With DFT-r2SCAN, we obtain for Zr2S3 (P21/m) an opaque-surface solar absorptance α_sol of 58 %, a luminous transmittance of a 10 nm thick film of 73 %, a hyperbolic bandwidth of 0.00 eV and a mean imaginary part of the interband dielectric function from 800 to 2500 nm of 28.
Calculations on thulium tin oxide (Tm2Sn2O7) (Fd-3m) with DFT-r2SCAN yield a mean Bader charge on thulium atoms of 2.26 e, a mean Bader charge on tin atoms of 2.58 e and a mean Bader charge on oxygen atoms of -1.38 e.
With DFT-r2SCAN, we obtain for GaCoIO6 (P-31c) an absolute local spin moment on Co including SOC of 2.62 μB.
Calculations on indium oxide (In3O5) (P1) with DFT-r2SCAN yield a maximum local magnetic moment of 0.59 μB, a saturation magnetization of 0.00 T and an energetic preference for ferromagnetism over the lowest-lying alternative ordering of -29 meV per magnetic atom.
Calculations on 21H-SiC (+3% biaxial strain in the (0001) plane) with DFT-r2SCAN yield a frequency of the lowest Γ-point optical mode (negative values denote imaginary frequencies) of 45.89 cm^-1, a mean high-frequency relative permittivity of 6.761, a static refractive index n(0) averaged over directions of 2.600 and a Δn (ne − no) of -0.021. Experiment gives unstrained SiC (moissanite, P63mc) a size of the birefringence of 0.043 (synthetic). Experiment gives unstrained SiC (phase not stated) an electronic permittivity of 6.7 (table mostly at 300 K) and a refractive index of 2.64 (at 632 nm).
Calculations on Ho2CoGe2 (C2/m) with DFT-r2SCAN yield a mean Bader charge on holmium atoms of 1.48 e, a mean Bader charge on cobalt atoms of -0.51 e and a mean Bader charge on germanium atoms of -1.22 e.
Calculations on monoclinic NbInO4 with DFT-r2SCAN yield a r2SCAN-calculated ε_inf of 4.80.
Calculations on As2O5 (C2/c) with r²SCAN+rVV10 yield a G of 63 GPa and a modulus of elasticity of 159 GPa.
Calculations on Zr2TaFe6 intermetallic (R-3m) (u: 6.3, double counting: fixed, bands: r2scan, kelvin: 600) with r²SCAN+DMFT at 600 K with U = 6.3 eV and a fixed double counting, paramagnetic yield a DMFT-calculated electronic gap of the paramagnet of 0.0 eV, a maximum persistent local magnetic moment along one axis in the paramagnetic state (DMFT) of 0.87 μB and a largest instantaneous local magnetic moment along one axis from DMFT of 1.99 μB.
With r²SCAN+rVV10, we obtain for beta-MnSe a maximum local magnetic moment of 4.23 μB, a saturation magnetization of 0.00 T and an energetic preference for ferromagnetism over the lowest-lying alternative ordering of -149 meV per magnetic atom.
With r²SCAN with HSE06 band edges, we obtain for Nb3W on amorphous SiO2 (remark: a learned potential made the glass; doubtful) a Schottky barrier Φp of 5.318 eV.
With DFT-HSE06, we obtain for the Pt interstitial in a-TiO (atomic ratio Ti:O = 33.3:66.7) (remark: this method failed its lab check; a learned potential made the glass; the carrier often lies away from the defect) a standard deviation of the (0/-1) trap level above EV among sites of 0.09 eV.